Computed values

hybrid DFT (HSE06) gives Li8Mn3Si4O15 [Cm] a volume of 11 A^3/atom. r²SCAN+rVV10 shifted to the HSE06 gap gives BaAg2Br4 [I-42d] a direct-transition absorption onset at α = 1 × 10⁴ cm⁻¹ of 3.78 eV, a calculated energy difference ΔE (absorption onset minus band gap) of 0.32 eV, a direct-transition absorption onset at α = 10 × 10⁴ cm⁻¹ of 4.98 eV, an α at 589 nm (direct transitions only) of 0.00 per μm and an ideal PCE at 0.5 μm absorber thickness (direct transitions only) of 0.4 %. DFT (r2SCAN) predicts that silver(I) hexafluoroarsenate (AgAsF6) [P-31c] has a single-crystal elastic constant C11 of 24.7 GPa, a single-crystal elastic constant C12 of 11.7 GPa, a single-crystal elastic constant C13 of 11.5 GPa, a single-crystal elastic constant C33 of 27.4 GPa, a single-crystal elastic constant C44 of 9.2 GPa and a single-crystal elastic constant C15 of -6.3 GPa. r²SCAN+rVV10 gives WTe2 [C2/m] a mean atoms-in-molecules (AIM) basin volume for W of 16.0 Å3 and a mean atoms-in-molecules (AIM) basin volume for Te of 31.6 Å3.